{"formula": "Ca3MoN4", "sg": "#62", "xc": "r2SCAN shifted to the HSE06 gap", "onset of direct absorption at 1 per μm [eV]": 3.26, "computed onset above band gap [eV]": 0.33, "onset of direct absorption at 10 per μm [eV]": 3.61, "direct absorption at 589 nm [per μm]": 0.00, "efficiency of an ideal solar cell 0.5 μm thick by direct absorption [%]": 2.4}
{"formula": "CsBa(CO3)F", "sg": "#187", "xc": "r2SCAN shifted to the HSE06 gap", "onset of direct absorption at 1 per μm [eV]": 7.07, "computed onset above band gap [eV]": 1.17, "onset of direct absorption at 10 per μm [eV]": 8.15, "direct absorption at 589 nm [per μm]": 0.00, "efficiency of an ideal solar cell 0.5 μm thick by direct absorption [%]": 0.0}
{"formula": "KBiCl6", "sg": "#1", "xc": "r2SCAN+rVV10 shifted to the HSE06 gap", "onset of direct absorption at 1 per μm [eV]": 3.10, "computed onset above band gap [eV]": 0.04, "onset of direct absorption at 10 per μm [eV]": 3.32, "direct absorption at 589 nm [per μm]": 0.00, "efficiency of an ideal solar cell 0.5 μm thick by direct absorption [%]": 3.4}
{"formula": "AgUBr5", "sg": "#15", "xc": "r2SCAN+rVV10 shifted to the HSE06 gap", "onset of direct absorption at 1 per μm [eV]": 3.10, "computed onset above band gap [eV]": 0.09, "direct absorption at 589 nm [per μm]": 0.00, "efficiency of an ideal solar cell 0.5 μm thick by direct absorption [%]": 2.5}